Simulation summary

Q: What does r2SCAN give for ordered Cd0.4Hg0.2Zn0.4S (R3m, rhombohedral)?
A: The volume of the conventional unit cell (hexagonal axes, 30 atoms) is 692.7 Å³.

Task: estimate the PBEsol result for PrCu2Ge2 (I4/mmm, tetragonal).
Answer: volume of the conventional unit cell (Z = 2) 169.4 Å³

Q: What does r2SCAN give for ordered Sn0.4Si0.6 (Cm, monoclinic)?
A: The cell volume is 506.8 Å³ and the number of atoms in the cell is 20.

Task: estimate the r²SCAN+rVV10 result for Er7FeI12 (R-3, rhombohedral).
Answer: cell volume V (hexagonal axes, Z = 3) 2119 Å³ and volume per atom 35.31 Å³

Task: estimate the r2SCAN result for KLaZr2O6 (Pmm2, orthorhombic).
Answer: unit cell volume 142.1 Å³, number of formula units Z 1 and volume per atom 14.21 Å³

Task: estimate the LDA result for Ga4B2Sb5P (P1, triclinic).
Answer: unit cell volume (12 atoms) 266.8 Å³

Task: estimate the AM05 result for Cs2PdI6 (Fm-3m, cubic).
Answer: unit cell volume 1415 Å³ and number of atoms in the cell 36

Q: What does LDA give for In4AlN5 (R3m, rhombohedral)?
A: The unit-cell volume (hexagonal axes) is 428.3 Å³ and the number of formula units Z is 3.

Q: What does r²SCAN+U give for VO (Pmmn, orthorhombic)?
A: The conventional cell volume (4 atoms) is 40.04 Å³.

Task: estimate the r²SCAN+rVV10 result for MgTiN2 (R-3m, rhombohedral).
Answer: cell volume (hexagonal axes, Z = 3) 116.6 Å³

Task: estimate the r²SCAN+U result for CaCoNpO6 (P-31c, trigonal).
Answer: unit cell volume 231.5 Å³, number of atoms in the cell 18 and volume per atom 12.86 Å³

Q: What does optPBE-vdW give for BaPdAgGa (R3m)?
A: The conventional cell volume (hexagonal axes) is 308.1 Å³ and the number of atoms in the cell is 12.

Task: estimate the PBEsol result for Sr2Mg2Au2Si3Ge (C2, monoclinic).
Answer: unit cell volume 405.4 Å³ and number of formula units Z 2

Q: What does PBEsol give for HfVNbN3 (I4mm, tetragonal)?
A: The unit cell volume is 124.2 Å³ and the number of formula units Z is 2.

Task: estimate the r²SCAN+rVV10 result for CsHgF (P4/nmm, tetragonal).
Answer: volume of the unit cell 168.1 Å³ and number of atoms in the cell 6

Task: estimate the PET-OMat-S (machine-learned potential) result for ZrNbCo4 (F-43m, cubic).
Answer: cell volume V 316.1 Å³ and number of atoms in the cell 24

Task: estimate the r2SCAN result for Ga2Si2O7 (P-1, triclinic).
Answer: cell volume (11 atoms) 121.0 Å³

Q: What does optB88-vdW give for HfZrTaS6 (R3, rhombohedral)?
A: The volume of the conventional unit cell (hexagonal axes, Z = 3) is 582.8 Å³ and the volume per atom is 21.58 Å³.

Task: estimate the PBE result for SnPbSe2 (P4/mmm, tetragonal).
Answer: conventional cell volume (Z = 1) 115.4 Å³ and volume per atom 28.86 Å³

Task: estimate the r2SCAN result for Zr25Ge6N8Te4 (C2/m, monoclinic).
Answer: cell volume V 1593 Å³ and number of atoms in the cell 86

Q: What does r2SCAN give for VMo3Ru4 (P-6m2, hexagonal)?
A: The conventional cell volume (8 atoms) is 114.9 Å³.

Task: estimate the PBEsol result for BaLa3Al8 (P3m1, trigonal).
Answer: cell volume 270.3 Å³, number of atoms in the cell 12 and volume per atom 22.52 Å³

Q: What does r²SCAN+U give for K2CoI4 (P21)?
A: The volume of the conventional unit cell is 588.4 Å³ and the number of formula units Z is 2.

Q: What does r2SCAN give for ordered MnAs0.75P0.25 (Pmm2, orthorhombic)?
A: The conventional cell volume (8 atoms) is 133.8 Å³.

Task: estimate the PBEsol result for Fe2AuC (C2/m, monoclinic).
Answer: cell volume 89.27 Å³ and number of atoms in the cell 8

Q: What does MACE-MPA-0 (machine-learned potential) give for Pd7Ni5 (C2/m, monoclinic)?
A: The volume of the conventional unit cell is 328.4 Å³ and the number of atoms in the cell is 24.

Task: estimate the r2SCAN result for Tb4Ni11In20 (C2/m, monoclinic).
Answer: unit cell volume (70 atoms) 1317 Å³

Task: estimate the r2SCAN result for theta-CuGa2.
Answer: unit cell volume 45.54 Å³ and number of atoms in the cell 3

Task: estimate the PBEsol result for GaNbO4 (C2/m, monoclinic).
Answer: cell volume V (24 atoms) 298.8 Å³

Task: estimate the rev-vdW-DF2 result for Ge8S3Se3Te2 (Pm, monoclinic).
Answer: unit cell volume 380.7 Å³ and number of formula units Z 1

Task: estimate the r2SCAN result for La6YIn5 (Cmmm, orthorhombic).
Answer: unit-cell volume 759.8 Å³ and number of formula units Z 2

Task: estimate the HSE06 result for Sb2AlP2As (P-3m1, trigonal).
Answer: unit cell volume 123.2 Å³ and number of atoms in the cell 6